Within DFT (r2SCAN), Rh3Tl2S2 (R-3m) is found to have a density of 9.87 g/cm³, a cohesive energy of 4.18 eV/atom and a states at Fermi level of 0.58 per eV per atom.
cubic diamond (carbon) (uniaxially strained by +0.8% along [001]) was studied in DFT (PBEsol), where its density equals 3.524 g/cm³, its mean distance to the nearest neighbour equals 1.543 Å, its shortest distance from C to its first shell of neighbours equals 1.543 Å, its longest distance from C to its first shell of neighbours equals 1.543 Å and its mean transverse strain equals -0.090 %. When unstrained C (diamond, Fd-3m) is measured, the density is 3.516 g/cm³ (293 K, X-ray).
zinc silicate phase II was studied in DFT (PBE), where its density equals 4.50 g/cm³, its energy above competing phases equals 26 meV/atom and its cohesive energy equals 4.76 eV/atom. As measured, Zn2SiO4 (rhombohedral, R-3) has a density of 4.2 g/cm³.
orthorhombic Na₂Pd₃S₄ (Fmmm) was studied in r²SCAN+rVV10, where its density equals 4.51 g/cm³ and its cohesive energy equals 3.77 eV/atom.
LiWO3 (R3c) was studied in DFT (PBEsol), where its density equals 7.62 g/cm³ and its states at Fermi level equals 0.26 per eV per atom.
Within DFT (r2SCAN), tetragonal Hg₃F₅ (I4/mmm) is found to have a density of 9.42 g/cm³, an energy above competing phases of 19 meV/atom and a cohesive energy of 2.25 eV/atom.
orthorhombic K₂CoH₇ (Pmmn) (treated as non-magnetic) was studied in DFT (r2SCAN), where its density equals 1.84 g/cm³ and its cohesive energy equals 2.50 eV/atom.
Within r²SCAN+U, tetragonal Ra₂Fe₂O₅ (I4/mmm) is found to have a density of 7.76 g/cm³ and an energy above competing phases of 65 meV/atom.
monoclinic Li₇Pr₂C (P2₁/m) was studied in r²SCAN+rVV10, where its density equals 2.51 g/cm³, its energy above competing phases equals 15 meV/atom and its states at Fermi level equals 0.51 per eV per atom.
tetragonal AgIn₃As₂Se₂ (P4̄m2) was studied in r²SCAN+rVV10, where its density equals 5.66 g/cm³, its energy above competing phases equals 8 meV/atom and its cohesive energy equals 3.25 eV/atom.
K3Nb3O6(BO3)2 (P31m) was studied in r²SCAN+rVV10, where its density equals 3.85 g/cm³, its energy above competing phases equals 4 meV/atom and its cohesive energy equals 6.28 eV/atom.
Within DFT (PBE), cubic TiTa (Pm3̄m) is found to have a density of 10.84 g/cm³, an energy above competing phases of 111 meV/atom, a cohesive energy of 6.60 eV/atom and a states at Fermi level of 2.17 per eV per atom.
monoclinic CsRb₂I₆Br (C2/m) was studied in r²SCAN+rVV10, where its density equals 4.29 g/cm³, its energy above competing phases equals 62 meV/atom and its cohesive energy equals 2.34 eV/atom.
Within DFT (r2SCAN), Cs2RbK(O2)2 (P-6m2) is found to have a density of 4.18 g/cm³, an energy above competing phases of 56 meV/atom and a cohesive energy of 2.87 eV/atom.
Within DFT (r2SCAN), FeCr2O4 (Fd-3m) is found to have a density of 5.09 g/cm³ and an energy above competing phases of 8 meV/atom. When it is measured, the density is 5 g/cm³ (cubic, 298 K).
tetragonal Ti₂VMnOs₄ (I4/mmm) was studied in DFT (r2SCAN), where its density equals 14.21 g/cm³, its energy above competing phases equals 17 meV/atom, its cohesive energy equals 6.72 eV/atom and its states at Fermi level equals 0.29 per eV per atom.
rhombohedral HfAuAl (R3m) was studied in DFT (r2SCAN), where its density equals 11.57 g/cm³, its energy above competing phases equals 38 meV/atom, its cohesive energy equals 5.04 eV/atom and its states at Fermi level equals 0.12 per eV per atom.
CsAgI2 (I-42d) was studied in r²SCAN+rVV10, where its density equals 5.03 g/cm³, its energy above competing phases equals 30 meV/atom and its cohesive energy equals 2.73 eV/atom.
tetragonal LiAg₂VO₄ (I4̄2m) was studied in DFT (r2SCAN), where its density equals 5.33 g/cm³, its energy above competing phases equals 30 meV/atom and its cohesive energy equals 4.58 eV/atom.
Pd3Hg (I4/mmm) was studied in r²SCAN+rVV10, where its density equals 13.61 g/cm³, its cohesive energy equals 3.71 eV/atom and its states at Fermi level equals 0.56 per eV per atom.
Nb2Ni3S8 (Pbam) was studied in DFT (r2SCAN), where its density equals 4.17 g/cm³, its energy above competing phases equals -30 meV/atom and its cohesive energy equals 4.74 eV/atom.
Within r²SCAN+rVV10, rhombohedral YAuSn (R3m) is found to have a density of 9.30 g/cm³, an energy above competing phases of 32 meV/atom, a cohesive energy of 4.81 eV/atom and a states at Fermi level of 0.12 per eV per atom.
L12 TiRh₃ was studied in DFT (r2SCAN), where its density equals 10.62 g/cm³, its energy above competing phases equals -58 meV/atom, its cohesive energy equals 5.92 eV/atom and its states at Fermi level equals 0.83 per eV per atom. In the lab, it shows a density of 10.51 g/cm³.
Within DFT (r2SCAN), orthorhombic NbO₂I (Pnma) is found to have a density of 4.78 g/cm³, an energy above competing phases of 36 meV/atom and a cohesive energy of 5.51 eV/atom.
Within DFT (r2SCAN), triclinic Ru₃Ga₂Ge₃ (P1̄) is found to have a density of 9.11 g/cm³, an energy above competing phases of 30 meV/atom and a cohesive energy of 4.86 eV/atom.
Zr6RuRhCu (I4cm) was studied in DFT (r2SCAN), where its density equals 7.71 g/cm³, its cohesive energy equals 5.90 eV/atom and its states at Fermi level equals 1.17 per eV per atom.
Mg5Mn2O7 (I4/mmm) was studied in DFT (r2SCAN), where its density equals 4.16 g/cm³, its energy above competing phases equals 32 meV/atom and its cohesive energy equals 5.13 eV/atom.
Within DFT (r2SCAN), cubic perovskite strontium germanate is found to have a density of 6.29 g/cm³ and a cohesive energy of 5.28 eV/atom. When SrGeO3 (triclinic, P-1) is measured, the density is 4.47 g/cm³ (direct density measurement).
Within DFT (r2SCAN), trigonal Ru₂Rh₃ (P3̄m1) is found to have a density of 12.43 g/cm³, an energy above competing phases of 0 meV/atom, a cohesive energy of 5.78 eV/atom and a states at Fermi level of 1.00 per eV per atom.
Within r²SCAN+rVV10, monoclinic Na₂CdSnSe₄ (Pc) is found to have a density of 4.06 g/cm³, an energy above competing phases of 37 meV/atom and a cohesive energy of 3.09 eV/atom.
Within r²SCAN+rVV10, trigonal Ca₆N₃H₂I (P3̄m1) is found to have a density of 3.17 g/cm³, an energy above competing phases of 17 meV/atom and a cohesive energy of 3.93 eV/atom.
cubic lithium fluoride (LiF) (F4̄3m) was studied in DFT (LDA), where its density equals 2.324 g/cm³, its mean distance to the nearest neighbour equals 1.819 Å, its lattice constant a equals 4.201 Å and its shortest distance from Li to another atom equals 1.819 Å. Experiment gives LiF (phase not stated) a density of 2.64 g/cm³ (single crystal, 4 K).